Within r2SCAN, V5CrFe2 in #139 is found to have a volume-normalised absorption cross-section of a small spherical particle in water over 400–700 nm of 8.9 μm²/μm³ and a volume-normalised absorption cross-section of a small spherical particle in water over 700–1350 nm of 4.1 μm²/μm³.